compound & space group & method & remark & result \\
\hline
KCrO$_{2}$ & C2/m & DFT (r2SCAN) & - & volume of the conventional unit cell 95.60 Å³; number of atoms in the cell 8 \\
CdZnSnO$_{4}$ & Imma & MACE-MPA-0 (machine-learned potential) & - & volume of the unit cell 373.0 Å³; number of formula units Z 4 \\
Ho$_{4}$Sb$_{3}$ & I-43d & r2SCAN+rVV10 & - & volume of the conventional unit cell 746.8 Å³; number of atoms in the cell 28; volume per atom 26.67 Å³ \\
CdAlCl$_{4}$ & P-3 & r2SCAN+rVV10 & - & unit cell volume (12 atoms) 319.8 Å³; volume per atom 26.65 Å³ \\
Li$_{2}$CdGeSe$_{3}$Te & Cm & DFT-PBEsol & - & unit-cell volume 408.8 Å³; number of formula units Z 2; volume per atom 25.55 Å³ \\
Sc$_{2}$NiAg & P4/mmm & SevenNet-0 (machine-learned potential) & - & unit cell volume (4 atoms) 72.87 Å³ \\
VZnCd2Ga3 & C2/m & DFT-PBEsol & - & conventional cell volume 243.0 Å³; number of formula units Z 2 \\
WRu & P-3m1 & DFT (r2SCAN) & - & unit cell volume (Z = 2) 59.32 Å³ \\
4H-GeC & - & PET-OMat-S (machine-learned potential) & - & conventional cell volume (Z = 4) 97.62 Å³ \\
CsWO2F3 & Imma & DFT (r2SCAN) & - & unit cell volume (Z = 4) 519.1 Å³ \\
AuCuSnBi & P3m1 & DFT-PBE & - & cell volume 91.85 Å³; number of atoms in the cell 4 \\
Ti$_{3}$InO & Pm-3m & DFT (r2SCAN) & - & cell volume V 74.15 Å³; number of atoms in the cell 5; volume per atom 14.83 Å³ \\
CoSc$_{2}$O & R-3m & DFT (r2SCAN) & - & cell volume (hexagonal axes, 12 atoms) 162.6 Å³; volume per atom 13.55 Å³ \\
Tl$_{2}$GeBr$_{4}$Cl$_{2}$ & Imm2 & r2SCAN+rVV10 & - & unit cell volume 505.8 Å³; number of atoms in the cell 18 \\
Ni$_{2}$Te & P4/nmm & r2SCAN+rVV10 & - & cell volume 87.24 Å³; number of formula units Z 2; volume per atom 14.54 Å³ \\
W & - & WC & - & cell volume V (2 atoms) 31.55 Å³; volume per atom 15.78 Å³ \\
HfTe & I41md & PET-OMat-S (machine-learned potential) & - & cell volume V (8 atoms) 189.0 Å³; volume per atom 23.62 Å³ \\
Nb$_{2}$GaSi & P6$_{3}$/mmc & DFT (r2SCAN) & - & cell volume 140.9 Å³; number of atoms in the cell 8 \\
moissanite-6H (SiC) & - & DFT (LDA) & - & unit-cell volume (Z = 6) 123.0 Å³ \\
Pt$_{2}$CuZn & R-3m & DFT (r2SCAN) & - & conventional cell volume (hexagonal axes, 12 atoms) 168.6 Å³ \\
LuSc(BO$_{3}$)$_{2}$ & P2/c & DFT (r2SCAN) & - & cell volume 213.0 Å³; number of formula units Z 2 \\
FeSe & P4/nmm & DFT (LDA) & doubtful & unit cell volume 68.25 Å³; number of formula units Z 2 \\
RbPtO$_{6}$Cl & P312 & DFT (r2SCAN) & - & unit-cell volume (9 atoms) 131.7 Å³ \\
Mn$_{2}$FeCo & P4/mmm & SevenNet-l3i5 (machine-learned potential) & doubtful: it relaxed to a cell whose proportions differ from the given one's by over 8% & unit-cell volume (4 atoms) 42.03 Å³ \\
TiSn$_{2}$S$_{5}$Se & P3m1 & DFT (LDA) & - & conventional cell volume 189.8 Å³; number of atoms in the cell 9 \\
La$_{12}$Co$_{5}$Ir & C2/m & r2SCAN+rVV10 & - & volume of the unit cell (Z = 2) 1092 Å³ \\
Mn2OsC6As6 & P-31m & HISS & - & unit cell volume 340.5 Å³; number of formula units Z 1 \\
SbOF$_{3}$ & P2$_{1}$/m & r2SCAN+rVV10 & - & volume of the conventional unit cell 129.2 Å³; number of formula units Z 2 \\
tetragonal LaVO$_{4}$ & I4$_{1}$/amd & DFT (r2SCAN) & - & conventional cell volume 364.3 Å³; number of formula units Z 4 \\
MnMoBr$_{6}$ & P312 & r2SCAN+U+rVV10 & - & volume of the unit cell 222.9 Å³; number of atoms in the cell 8 \\
NaBiSeTe & P3m1 & MACE-MPA-0 (machine-learned potential) & doubtful: it relaxed to a cell whose proportions differ from the given one's by over 8% & cell volume V 153.2 Å³; number of formula units Z 1 \\
Hf$_{2}$TiNi$_{2}$Pd$_{2}$P$_{4}$ & Pm & DFT (r2SCAN) & - & volume of the conventional unit cell 165.7 Å³; number of formula units Z 1 \\